Calculated properties

Na4BaP2 in R-3m by r²SCAN+rVV10 -> electric field gradient (EFG) V_zz at barium nuclei 1.57 ×10²¹ V/m², quadrupole asymmetry parameter for barium 0.00, unsigned quadrupole coupling constant (QCC) of Ba 8.98 MHz, highest ν_NQR(Ba) 4.49 MHz, electric field gradient (EFG) V_zz at phosphorus nuclei 1.07 ×10²¹ V/m², quadrupole asymmetry parameter for phosphorus 0.00
LiPaTiSe4 in Imma by r²SCAN+rVV10 -> electric field gradient (EFG) V_zz at lithium nuclei -0.08 ×10²¹ V/m², quadrupole asymmetry parameter for lithium 0.07, unsigned quadrupole coupling constant (QCC) of Li 0.074 MHz, highest ν_NQR(Li) 0.037 MHz, electric field gradient (EFG) V_zz at titanium nuclei -3.20 ×10²¹ V/m², quadrupole asymmetry parameter for titanium 0.65
Ba6In2NF in Fm-3m by r²SCAN+rVV10 -> electric field gradient (EFG) V_zz at fluorine nuclei 0.00 ×10²¹ V/m²
CrP3O9 in Cc by r²SCAN+U -> electric field gradient (EFG) V_zz at chromium nuclei 0.31 ×10²¹ V/m², quadrupole asymmetry parameter for chromium 0.36, unsigned quadrupole coupling constant (QCC) of Cr 1.13 MHz, highest ν_NQR(Cr) 0.575 MHz
TlSn2SbO8 in Cmmm by r2SCAN meta-GGA -> electric field gradient (EFG) V_zz at thallium nuclei 23.9 ×10²¹ V/m², quadrupole asymmetry parameter for thallium 0.49, electric field gradient (EFG) V_zz at tin nuclei 6.97 ×10²¹ V/m², quadrupole asymmetry parameter for tin 0.48, electric field gradient (EFG) V_zz at antimony nuclei 7.69 ×10²¹ V/m², quadrupole asymmetry parameter for antimony 0.08
Ba2CaAg6 in P6/mmm by r2SCAN meta-GGA -> electric field gradient (EFG) V_zz at barium nuclei 1.70 ×10²¹ V/m², quadrupole asymmetry parameter for barium 0.00, unsigned quadrupole coupling constant (QCC) of Ba 9.69 MHz, highest ν_NQR(Ba) 4.84 MHz, electric field gradient (EFG) V_zz at calcium nuclei -0.32 ×10²¹ V/m², quadrupole asymmetry parameter for calcium 0.00
CsCdScO3 in Cmcm by r2SCAN meta-GGA -> electric field gradient (EFG) V_zz at scandium nuclei -1.26 ×10²¹ V/m², quadrupole asymmetry parameter for scandium 0.65, unsigned quadrupole coupling constant (QCC) of Sc 6.71 MHz, highest ν_NQR(Sc) 1.37 MHz
Sc2Hf3Si4 in P2_1/c by r2SCAN meta-GGA -> electric field gradient (EFG) V_zz at scandium nuclei -1.53 ×10²¹ V/m², quadrupole asymmetry parameter for scandium 0.93, unsigned quadrupole coupling constant (QCC) of Sc 8.12 MHz, highest ν_NQR(Sc) 1.58 MHz